Computed values

We ran r²SCAN on a neutral vacancy on the Zn sublattice in Pt-Pd-Zn compound Pt9Pd2Zn (P4/mmm, tetragonal) (pure-element reservoirs, 48-atom supercell) and found that its defect formation energy is 2.2 eV.
We ran r²SCAN on a neutral vacancy on the Y sublattice in yttrium rhodium carbide (Y8Rh5C12) (C2/m, monoclinic) (4i site at (0.45, 0, 0.71), Y-rich conditions) and found that its defect formation energy is 4.0 eV.
When a neutral vacancy on the Sn sublattice (9-fold site) in Ta-Ni-Sn compound Ta4Ni5Sn5 (I-4, tetragonal) (pure-element reservoirs, 28-atom supercell) is calculated with r2SCAN+rVV10+SOC (remark: doubtful: it includes the strain energy of another functional's geometry), the defect formation energy is 5.1 eV.
We ran PET-OMat-S (machine-learned potential) on a neutral H interstitial in Sc3N2 (P-3m1) (35-atom cell, Sc-rich) and found that its defect formation energy is -0.8 eV.